First-principles data

Task: estimate the r2SCAN result for Y3Al4 intermetallic [#63].
Answer: formation enthalpy -0.47 eV atom⁻¹

Task: estimate the HSE12s+SOC result for a thin (100)-oriented layer of BaPdInSn2 intermetallic (film thickness ~10 Å, plane indexed on the ordered lattice, Cd replacing the outermost In atoms) (remark: doubtful).
Answer: density of states within about 0.2 eV of the Fermi energy 0.319 states/eV per atom

Task: estimate the r2SCAN+rVV10 result for C10H10Br2N2Pd [#12] ((100) biaxial strain, ε = -3%).
Answer: a-axis lattice constant 7.800 Å, length of lattice vector b 14.17 Å, unit-cell edge length c 5.288 Å, calculated density 2.431 g/cc, nearest-neighbor distance averaged over all atoms 1.252 Å and shortest H–neighbor distance in the first coordination shell 1.082 Å

Task: estimate the PBEsol+U result for lead manganese cadmium fluoride (PbMnCdF6) [#149].
Answer: electron band mass 0.62 m0

Task: estimate the HSE12s result for Zn3Al intermetallic [#166].
Answer: frequency of the lowest Γ-point optical mode (negative values denote imaginary frequencies) 67.14 cm⁻¹

Q: What does r2SCAN give for Ca3MgAg4 [P4/mmm]?
A: The product of resistivity and electron mean free path along the least favourable axis is 13.9 ×10⁻¹⁶ Ω m².

Q: What does r2SCAN+rVV10 with HSE06 band edges give for tetragonal CuInS2 (110) on cubic LaAlO3 (110)?
A: The valence band discontinuity ΔEv (positive if higher in CuInS2) is 2.31 eV and the conduction band discontinuity ΔEc (positive if higher in CuInS2) is -1.37 eV.

Task: estimate the r2SCAN+rVV10 result for the Ga2Se4Te(110) surface [#87] (terminated by a half layer of Te over Se, from the bulk band edges).
Answer: surface ionisation energy 5.38 eV

Task: estimate the r2SCAN result for calcium arsenide (Ca3As2) [#70] (without spin polarization).
Answer: calculated density 2.60 g/cc and atomization energy per atom 3.63 eV atom⁻¹
When Ca3As2 (phase not stated) is measured, the density is 3.031 g/cm³ (298 K).

Task: estimate the r2SCAN with spin–orbit coupling result for conduction electrons in C12H10Br4Hg2N4 [#2].
Answer: Seebeck coefficient at 900 K and a carrier concentration of 1e+18 cm⁻³ -729 μV/K, Seebeck coefficient at 900 K and a carrier concentration of 1e+19 cm⁻³ -531 μV/K, Seebeck coefficient at 900 K and a carrier concentration of 1e+20 cm⁻³ -331 μV/K and Seebeck coefficient at 900 K and a carrier concentration of 1e+21 cm⁻³ -119 μV/K

Task: estimate the r2SCAN+rVV10 result for cesium cerium plutonium sulfide (Cs2Ce2PuS6) [#12].
Answer: calculated energy gap 0.00 eV

Q: What does r2SCAN give for yttrium silver sulfide (YAgS2) [#113]?
A: The hole conductivity effective mass (directional harmonic mean) is 0.675 m0.

Task: estimate the r2SCAN result for CrZn4 [I4/m].
Answer: average Bader charge of Cr 0.55 e and average Bader charge of Zn -0.14 e

Q: What does r2SCAN give for Sr2PtZn2 intermetallic [#12]?
A: The elastic tensor component C46 is 1.2 GPa.

Task: estimate the r2SCAN result for MgZn6Ga8 intermetallic [#148].
Answer: width of the photon-energy range with hyperbolic dispersion 0.00 eV and average interband dielectric loss factor ε″ over the 800–2500 nm band 92

Q: What does r2SCAN give for Ta2VMn intermetallic [#123]?
A: The real part of the dielectric constant at a wavelength of 633 nm is 3.9 and the ε″(633 nm) is 24.

Task: estimate the r2SCAN result for cesium lithium molybdenum oxide (CsLiMoO4) [#173].
Answer: formation enthalpy -2.32 eV atom⁻¹

Task: estimate the HSE06 result for bismuth copper manganese selenide (Bi2CuMnSe5) [#36].
Answer: calculated Eg (one spin channel) 1.46 eV

Q: What does mBEEF give for ScZrRuIr intermetallic [#216] (remark: doubtful)?
A: The Fermi velocity averaged over the Fermi surface is 3.723 10⁵ m/s.

Task: estimate the r2SCAN+rVV10 result for the SiO2 (100) [I-42d]/cubic TmN (100) interface, fit 2.
Answer: shortest nearest-neighbor distance across the interface 1.71 Å

Q: What does r2SCAN+rVV10 give for F3GeIn [#11]?
A: The Ge quadrupolar coupling constant CQ (absolute value) is 91.3 MHz and the highest nuclear quadrupole resonance frequency of germanium is 15.2 MHz.

Q: What does r2SCAN give for iron aluminum silicide (Fe2Al2Si3) [#86]?
A: The calculated density is 4.17 g/cc, the energy relative to the most stable decomposition products is 74 meV atom⁻¹ and the atomization energy per atom is 4.54 eV atom⁻¹.

Task: estimate the r2SCAN result for AcF6H3 [#160].
Answer: energy above hull (E_hull) 68 meV atom⁻¹, atomization energy per atom 4.37 eV atom⁻¹, calculated density 4.11 g/cc and formation energy with SOC -2.787 eV atom⁻¹

Q: What does r2SCAN give for Rh5InGa4 intermetallic [#123]?
A: The average Bader volume per Rh atom is 16.6 Å^3, the average Bader volume per In atom is 15.4 Å^3 and the average Bader volume per Ga atom is 10.8 Å^3.

Q: What does r2SCAN give for Ba2F2O [#72]?
A: The calculated energy gap is 3.35 eV.

Task: estimate the r2SCAN result for V2WOs intermetallic [#225].
Answer: orbital-resolved DOS at EF for V 3d (eV⁻¹ per V atom) 0.34, orbital-resolved DOS at EF for W 5d (eV⁻¹ per W atom) 0.51 and orbital-resolved DOS at EF for Os 5d (eV⁻¹ per Os atom) 0.34

Q: What does r2SCAN+U give for CaLa2Cr2Ti2O12 [C2]?
A: The principal component of the electric field gradient at the calcium site is 1.01 ×10²¹ V/m², the asymmetry parameter of the electric field gradient at Ca is 0.61, the Ca quadrupolar coupling constant CQ (absolute value) is 1.00 MHz, the highest nuclear quadrupole resonance frequency of calcium is 0.206 MHz, the principal component of the electric field gradient at the chromium site is -7.31 ×10²¹ V/m² and the asymmetry parameter of the electric field gradient at Cr is 0.14.

Task: estimate the PBE0 result for cesium silver gold iodide (Cs3AgAuI) [#15] (remark: doubtful: it includes the strain energy of another functional's geometry).
Answer: ΔE_mix vs. C2/c Cs3Au2I and C2/c Cs3Ag2I 1.121 meV atom⁻¹

Task: estimate the r2SCAN+D3(BJ) result for PdNO2Cl6 [Cmmm] (at 1.5 GPa).
Answer: frequency of the lowest Γ-point optical mode (negative values denote imaginary frequencies) -68.69 cm⁻¹

Q: What does HSE06 give for the AsB5P2Sb2(100) surface [#5] (7.7-Å-thick slab)?
A: The surface ionisation energy is 5.14 eV.

Task: estimate the r2SCAN+rVV10 result for glassy Ge33Sb20Se47 (at.%) (remark: a learned potential made the glass).
Answer: harmonic specific heat at 500 K 0.287 J g⁻¹ K⁻¹ and harmonic specific heat at 600 K 0.289 J g⁻¹ K⁻¹

Q: What does r2SCAN+U+rVV10 give for indium chromium titanium fluoride (In2CrTiF8) [#2]?
A: The 1D u_rms(In) at 0 K is 0.051 Å, the 1D u_rms(Cr) at 0 K is 0.040 Å, the 1D u_rms(Ti) at 0 K is 0.042 Å and the 1D u_rms(F) at 0 K is 0.067 Å.